Simulation summary

Crystal; Space group; Method; Result; observed
CsRb₂CeCl₆; P2₁/c; r²SCAN+U; "hull distance 28 meV/atom; theoretical density 2.91 g/cm3"; -
Ag₂MgGeS₄; Pmn2₁; r²SCAN; "hull distance 8 meV/atom; E_coh 3.54 eV/atom; theoretical density 4.09 g/cm3"; -
monazite-type PbCrO₄; -; r²SCAN; "hull distance 0.0 meV/atom; E_coh 4.71 eV/atom; theoretical density 6.09 g/cm3; SOC-corrected formation energy -1.704 eV/atom"; cohesive energy 2519.2 kJ/mol (298.15 K, atomisation enthalpy at 298 K), density 6.12 g/cm³ (monoclinic, 288 K), formation enthalpy -930.9 kJ/mol (298.15 K)
CsNaSr2Cl6; R3; r²SCAN+rVV10; "hull distance 79 meV/atom; E_coh 3.96 eV/atom; theoretical density 2.80 g/cm3"; -
Tl₃VO₄; Imm2; r²SCAN; "hull distance 7 meV/atom; E_coh 4.46 eV/atom; theoretical density 7.68 g/cm3; SOC-corrected formation energy -1.618 eV/atom"; -
MgIn₂N₂; R3̄m; r²SCAN; "hull distance 12 meV/atom; E_coh 3.57 eV/atom; theoretical density 6.43 g/cm3"; -
K₃PdRh₃O₈; R3̄m; r²SCAN; "hull distance 10 meV/atom; E_coh 4.23 eV/atom; theoretical density 5.49 g/cm3"; -
A-site-ordered perovskite YCu₃Co₄O₁₂; -; r²SCAN+U; "hull distance 36 meV/atom; theoretical density 6.58 g/cm3"; -
Na₂Li₂ZrO₄; C2/m; r²SCAN; "hull distance 30 meV/atom; E_coh 4.99 eV/atom; theoretical density 3.30 g/cm3"; -
Cs₂NaVBr₆; Fm3̄m; r²SCAN+U+rVV10; "hull distance 2 meV/atom; theoretical density 4.29 g/cm3"; -
Rb₂HgCl₄; P2₁/m; r²SCAN+rVV10; "hull distance 37 meV/atom; E_coh 2.77 eV/atom; theoretical density 3.81 g/cm3; SOC-corrected formation energy -1.675 eV/atom"; -
BaCmSi₄N₇; P6₃mc; r²SCAN; "hull distance 36 meV/atom; E_coh 5.84 eV/atom; theoretical density 6.11 g/cm3; net magnetic moment 0.00 μB per formula unit; SOC-corrected formation energy -1.378 eV/atom"; -